Simulation summary

Within HSE, ScCrTe₄ (Imma) is found to have a calculated band gap of 0.00 eV.

MgScVS₄ (Imma) was studied in r2SCAN shifted to the HSE06 gap, where its refractive index at long wavelengths equals 2.43, its electronic permittivity equals 5.92, its refractive index at 589 nm equals 2.74, its birefringence at long wavelengths equals 0.139, its birefringence at 589 nm equals 0.331 and its onset of direct absorption at 1 per μm equals 2.02 eV.

ZrCrB₄ (Pbam) was studied in r²SCAN, where its elastic constant (C11) equals 563 GPa, its elastic constant (C12) equals 105 GPa, its elastic constant (C13) equals 108 GPa, its elastic constant (C22) equals 566 GPa, its elastic constant (C23) equals 112 GPa and its elastic constant (C33) equals 452 GPa.

Within r²SCAN, Rb₃Tl₃CdF₈ (R3̄m) is found to have an energy above hull of 44 meV/atom, a cohesive energy of 3.49 eV/atom, a density of 5.60 g/cm³ and a formation energy with spin-orbit coupling of -2.343 eV/atom.

Sr₂MgUO₆ (P2₁/c) was studied in HSE, where its electronic permittivity equals 3.65, its refractive index equals 1.91, its birefringence equals 0.016, its reflectance below the gap equals 0.098 and its electronic polarisability equals 15.5 Å³ per formula unit.

Cd₂Si₃Se₈ (P4̄) was studied in the study of doping limits (r2SCAN, against HSE06's band edges), where its p-type doping limit above the valence-band top equals 0.44 eV and its n-type doping limit below the conduction-band bottom equals 0.74 eV.

Within r²SCAN, calcium niobium gallium silicate (P321) is found to have an elastic constant (C11) of 159 GPa, an elastic constant (C12) of 76.8 GPa, an elastic constant (C13) of 79.6 GPa, an elastic constant (C33) of 228 GPa, an elastic constant (C44) of 31.1 GPa and an elastic constant (C14) of 0.1 GPa.

Within r2SCAN+rVV10, the 119Sn Mössbauer spectrum of KNa2Sn2I7 (Imm2) is found to have an isomer shift against CaSnO3 or SnO2 (Sn) of 3.85 mm/s, a quadrupole splitting (Sn) of 0.17 mm/s, a field gradient Vzz (Sn) of 1.78 ×10²¹ V/m² and a field gradient's asymmetry (Sn) of 0.99.

Within r2SCAN+U shifted to the HSE06 gap, CaFeP₂O₇ (P1̄) is found to have a refractive index at 589 nm (at 19° from c) of 1.70, a refractive index at 589 nm (at 12° from b) of 1.71 and a refractive index at 589 nm (at 15° from a) of 1.73.

Within r2SCAN+rVV10, CrC (P63/mmc) is found to have a largest atomic moment of 1.25 μB, a magnetisation of 0.00 T, a size of the spin polarisation at Fermi level of 0.00 % and a lead of parallel spins over the best other order of -96.8 meV per magnetic atom.

Within r2SCAN, against HSE06's band edges, interstitial Ga in MgGaAlO₄ (P4₁22) is found to have a defect's deepest level, from the nearer band edge of 2.04 eV.

Within SCAN, V₃CN₂ (Ima2) is found to have a density of states within about 0.4 eV of the Fermi level of 0.281 states/eV per atom.

A (101) slab of CrTh₂N₄ (I4/mmm) (NM calculation) was studied in GGA-PBEsol, where its surface energy equals 1.58 J/m².

Within r2SCAN+rVV10, BaCa₂As₂ (P3̄m1) is found to have a hole mass (in the ab plane) of 2.5 m_e and a hole mass (along c) of 1.0 m_e.

Within r2SCAN+rVV10, Sb(0001)/O-terminated PdCoO₂(0001) (remark: this method failed its lab check) is found to have a work of separation of 1.41 J/m², a work of adhesion (at most twice the metal's surface energy) of 0.60 J/m² and a contact angle of 0 degrees.

Within r²SCAN, Mg₅Pd₄Al (P4/mmm) is found to have a states at the Fermi level of 0.31 per eV per atom.

Within SevenNet-l3i5 (machine-learned potential), La2TeSO2 (Aem2) (2 + 2 superlattice) is found to have a bulk modulus of 69 GPa.

The (100) surface of BaPt4Ge12 (Im-3) (ending in 3 Ge (out of 4 Ge) over 4 Pt) was studied in r²SCAN, where its work function equals 4.53 eV.

Within r2SCAN with spin–orbit coupling, C₂₀H₁₄ClNO₂ (P1̄) is found to have a valence spin splitting of 0.00 meV, a valence spin splitting coefficient α of 0.00 eV Å, a conduction spin splitting of 0.00 meV and a conduction spin splitting coefficient α of 0.00 eV Å.

Within PBEsol with spin–orbit coupling, YAgSb2 (P4/nmm) is found to have a plasma energy of 4.3 eV, a root mean square Fermi speed of 0.76 ×10⁶ m/s, a coupling weighted logarithmic mean phonon energy of 12 meV, a coupling weighted root mean square phonon energy of 14 meV, a lambda times mean square phonon energy of 66 meV² and a phonon energy below which half of lambda lies of 14 meV.

Within HSE06 with spin–orbit coupling, ZnCo₂Se₄ (Fd3̄m) is found to have a undoped Seebeck coefficient (600 K) of -103 μV/K and a undoped Seebeck coefficient (900 K) of -73 μV/K.

A F-site vacancy in Ba(PF₆)F (P1̄) (atomic position 2i: 0.28, 0.59, 0.59) was studied in HSE, where its transition level above valence band (+1/-1) equals 5.34 eV and its transition level below conduction band (+1/-1) equals 3.34 eV.

Zn₂Sn₂SbAs₃ (C2) was studied in r2SCAN+rVV10 (remark: may be too low, without LO-TO splitting), where its highest phonon frequency equals 238 cm-1.

K₂BaTa₂O₇ (I4/mmm) (T = 600 K) was studied in r²SCAN, where its cubic forces at classical thermal displacements percent of harmonic equals 21, its four phonon percent of heat carrying phonons scattering equals 18 and its tunnelling percent of conductivity equals 18.